First-principles data

1. Sc2Co3Al (10-10) [P63/mmc], 4.3-Å-thick slab: PBEsol+DMFT electronic heat capacity coefficient γ 48.822 mJ/(mol K²)
2. SrMgRh2Ge2 [P-3m1]: PBEsol+DMFT electronic heat capacity coefficient γ 7.284 mJ/(mol K²)